compound & symmetry & method & result \\
\hline
Cs$_{3}$Sb$_{2}$I$_{6}$Br$_{3}$ & P$\bar{3}$m1, trigonal & r2SCAN+rVV10 & absolute value of eQV_zz/h at the iodine nucleus 852 MHz; highest-frequency I NQR line 255 MHz; principal EFG component V$_{zz}$ at the Br site 27.7 ×10²¹ V/m²; quadrupole asymmetry parameter for bromine 0.01; absolute value of eQV_zz/h at the bromine nucleus 207 MHz; highest-frequency Br NQR line 103 MHz \\
CsZnI$_{3}$ & Cmc2$_{1}$, orthorhombic & r2SCAN+rVV10 & absolute value of eQV_zz/h at the zinc nucleus 8.23 MHz; highest-frequency Zn NQR line 2.41 MHz \\
HfPd$_{12}$Cu$_{6}$ & R$\bar{3}$, rhombohedral & r2SCAN & absolute value of eQV_zz/h at the copper nucleus 3.77 MHz; highest-frequency Cu NQR line 1.95 MHz \\
ordered Cs$_{1.5}$Rb$_{0.5}$CrO$_{4}$ & P$\bar{3}$m1, trigonal & r2SCAN & absolute value of eQV_zz/h at the chromium nucleus 3.69 MHz; highest-frequency Cr NQR line 1.85 MHz \\
Rb$_{3}$Zn$_{2}$CoF$_{9}$ & P$\bar{3}$m1, trigonal & r2SCAN+U & absolute value of eQV_zz/h at the cobalt nucleus 92.1 MHz; highest-frequency Co NQR line 19.7 MHz \\
Ag$_{2}$PbTiF$_{8}$ & P2/m, monoclinic & r2SCAN & absolute value of eQV_zz/h at the titanium nucleus 25.5 MHz; highest-frequency Ti NQR line 5.28 MHz \\
ScCoAl$_{4}$ & Cmcm, orthorhombic & r2SCAN & absolute value of eQV_zz/h at the cobalt nucleus 29.6 MHz; highest-frequency Co NQR line 6.35 MHz \\
VCoNi$_{14}$ & Amm2, orthorhombic & r2SCAN & absolute value of eQV_zz/h at the cobalt nucleus 9.51 MHz; highest-frequency Co NQR line 1.85 MHz \\
TcC$_{3}$O$_{3}$Cl & I$\bar{4}$3m, cubic & r2SCAN+rVV10 & absolute value of eQV_zz/h at the chlorine nucleus 10.4 MHz; highest-frequency Cl NQR line 5.21 MHz \\
LaPd$_{4}$CuSn$_{2}$ & R$\bar{3}$m, rhombohedral & r2SCAN & absolute value of eQV_zz/h at the copper nucleus 0.365 MHz; highest-frequency Cu NQR line 0.182 MHz; principal EFG component V$_{zz}$ at the Sn site 5.65 ×10²¹ V/m²; quadrupole asymmetry parameter for tin 0.00 \\
Hf2NbB6 & P6/mmm & r2SCAN & absolute value of eQV_zz/h at the niobium nucleus 43.5 MHz; highest-frequency Nb NQR line 7.26 MHz; principal EFG component V$_{zz}$ at the B site -0.15 ×10²¹ V/m²; quadrupole asymmetry parameter for boron 0.02; absolute value of eQV_zz/h at the boron nucleus 0.147 MHz; highest-frequency B NQR line 0.073 MHz \\
SrBiO2(NO3) & Cm & r2SCAN & absolute value of eQV_zz/h at the bismuth nucleus 417 MHz; highest-frequency Bi NQR line 68.7 MHz \\